Computed values

Ca2Fe3O8 in P-1, #2
functional: HSE06
theoretical minimum vertical gap between the valence and conduction bands: 2.34 eV

non-crystalline aluminum lanthanum tantalum oxide (La/(Al+La+Ta) = 0.34, Ta/(Al+La+Ta) = 0.06)
functional: r2SCAN+rVV10
remark: a learned potential made the glass
ρ: 4.80 g cm⁻³

Li4CuPu3S8 in R-3m, #166
functional: r2SCAN
site-resolved magnetic moment (Cu): -0.24 μ_B
site-resolved magnetic moment (Pu): 4.35 μ_B

CaMn2F6 in Immm, #71
functional: r2SCAN+U
formation enthalpy: -3.36 eV per atom

KY2MnO5 in Immm, #71
functional: r2SCAN+U shifted to the HSE06 gap
refractive index at 589 nm for light polarized along a: 2.03
refractive index n_b at 589 nm: 1.96
refractive index for 589 nm light polarised parallel to the c-axis: 2.04

MnRhSi in Pnma, #62, (101) facet, terminated by MnSi over Mn
functional: r2SCAN
Mn surface-atom displacement along the outward normal, referenced to the slab center: -0.12 Å
Si surface-atom displacement along the outward normal, referenced to the slab center: -0.01 Å

lithium aluminate in I4_1/amd, #141
functional: r2SCAN
formation enthalpy: -2.94 eV per atom
expt.: LiAlO2 (phase not stated): formation enthalpy -1190 kJ/mol (298 K)

BaIr2Ga2 in I4/mmm, #139
functional: r2SCAN
Ba 5d projected DOS at the Fermi level (states/eV per Ba atom): 0.20
Ir 5d projected DOS at the Fermi level (states/eV per Ir atom): 0.15
Ga 4s projected DOS at the Fermi level (states/eV per Ga atom): 0.037
Ga 4p projected DOS at the Fermi level (states/eV per Ga atom): 0.21

Na3Cu(NO3)(P2O7)·3H2O in P21/m
functional: r2SCAN+U
minimum H–O interatomic distance: 0.97 Å
minimum N–O interatomic distance: 1.25 Å
minimum P–O interatomic distance: 1.51 Å
minimum Cu–O interatomic distance: 1.95 Å
minimum Na–O interatomic distance: 2.28 Å

Cs2InTiCl6 in Immm, #71
functional: HSE06
maximum absolute site-projected moment within Ti spheres: 0.83 μ_B

Ag3PSe4 in Pmn2_1, #31
functional: r2SCAN + SOC
remark: The undoped crystal's own electrons and holes change the coefficient by 10 μV/K or more up to 10¹⁹ per cm³ at 900 K, and the second set's often at heavier doping and lower temperature too. Those values hang on the gap, and on giving electrons and holes the same relaxation time. r2SCAN usually makes a gap too narrow. HSE06 gives these bands a gap of 1.40 eV
σ/τ (undoped, 600 K): 0.0021 ×10¹⁸ per Ω m s
σ/τ (undoped, 900 K): 0.054 ×10¹⁸ per Ω m s

NaAuBr4·2H2O in Pnma, #62
functional: r2SCAN+rVV10 shifted to the HSE06 gap
theoretical absorption threshold measured from the band-gap energy: 0.31 eV
direct absorption edge (α = 10 μm⁻¹): 2.47 eV
direct absorption coefficient at 589 nm: 0.15 per μm
theoretical maximum power conversion efficiency of a 0.5 μm thick solar cell from direct absorption: 16.3 %

Rb2Te3O7 in P-1
functional: HSE06
theoretical band gap: 4.42 eV

Ta2Co in I4/mcm, Mg substituting for Co, 1 in 8
functional: PBEsol
ΔE_sub: 3.36 eV

NaZn2(SO3)2(OH)·H2O in P-1, #2
functional: HSE06
theoretical minimum vertical gap between the valence and conduction bands: 6.24 eV
theoretical E_g (with SOC): 6.22 eV

Li2CoCrS4 in C2/m, #12
functional: r2SCAN
electron effective mass: 0.82 m0

Ta2V4Si3C3 in C2/c, #15
functional: r2SCAN
400–700 nm absorption cross section per volume of a sphere in water in the small-particle limit: 14 μm²/μm³
700–1350 nm absorption cross section per volume of a sphere in water in the small-particle limit: 5.3 μm²/μm³

MoSi12As6 in R-3, #148
functional: r2SCAN
net magnetic moment μ: 0.00 μB/atom

In3Al4P4As3 in R3m, #160, on the lattice of In3Al4P4Sb3
functional: PBEsol
theoretical minimum vertical band gap: 0.181 eV

BaCu2GaS4 in I-42m, #121
functional: PBEsol
remark: doubtful
ρ_ph(300 K) in the ab plane: 114.8 micro-ohm cm
phonon resistivity ρ_ph parallel to c at T = 300 K: 319.5 micro-ohm cm
λ_ep: 0.637
300 K electron mean free path: 2.544 nm

pyrochlore yttrium dititanate in Fd-3m, #227
functional: r2SCAN
mass density: 4.98 g cm⁻³
decomposition energy (negative if stable): 9 meV atom⁻¹
E_coh: 7.05 eV per atom
expt.: density 5.03 g/cm³ (pyrochlore, directly measured density)

Ag5AsO6 in C2/m
functional: r2SCAN
formation enthalpy: -0.48 eV per atom

HgCdTe (Hg fraction 0.125)/CdTe heterojunction grown on CdTe(001)
functional: HSE06 + SOC
conduction band step from Hg0.125Cd0.875Te to CdTe: 0.185 eV
valence band step from CdTe to Hg0.125Cd0.875Te: 0.069 eV
theoretical energy gap of Hg0.125Cd0.875Te: 1.013 eV
theoretical energy gap of CdTe: 1.266 eV

Tl2PbTe2 in R-3m, #166
functional: r2SCAN+rVV10
formation enthalpy: -0.39 eV per atom

Ag3Au2Zn9 in C2/m, #12
functional: r2SCAN
average Bader volume of Ag: 18.0 Å³
average Bader volume of Au: 21.2 Å³
average Bader volume of Zn: 13.9 Å³

YFe2GeSi in I4mm, #107
functional: r2SCAN
Curie temperature (Tc): 1080 K
T_MF: 1660 K
Weiss temperature θ_W: 1660 K
spin-wave bandwidth: 693 meV

Rb2MoO3(SeO3) in Pnma
functional: r2SCAN
⟨q_Bader⟩(Rb): 0.89 e
⟨q_Bader⟩(Mo): 2.76 e
⟨q_Bader⟩(Se): 1.97 e
⟨q_Bader⟩(O): -1.09 e

LiSc2NbO6 in R3
functional: HISS
theoretical largest energy gap near the Fermi level: 6.345 eV
theoretical energy gap between occupied and unoccupied states: 6.345 eV

calcium pyrotantalate in C2/m, #12, point defect O_i
functional: r2SCAN with HSE06 band edges
ε(+2/+1) − E_v: 0.12 eV
E_c − ε(+2/+1): 6.12 eV
ε(+1/0) − E_v: 0.93 eV
E_c − ε(+1/0): 5.32 eV
ε(0/-1) − E_v: 3.09 eV
E_c − ε(0/-1): 3.16 eV

HfPdZn4 in P6/mmm, #191
functional: r2SCAN
nearest-neighbour Zn–Zn distance: 2.47 Å
minimum Pd–Zn interatomic distance: 2.82 Å
minimum Hf–Pd interatomic distance: 2.87 Å

tremolite (Ca2Mg5Si8O22(OH)2)
functional: r2SCAN
effective mass of electrons at an angle of 3° to the normal of the ab plane: 0.46 m0
effective mass of electrons along the crystallographic b axis: 0.49 m0
electron effective mass at 3° from the a axis: 0.53 m0

Au3AgBi2In2 in Pmmm, #47
functional: HSE06
D(E) averaged from about 0.4 eV below to about 0.4 eV above E_F: 0.344 states/eV per atom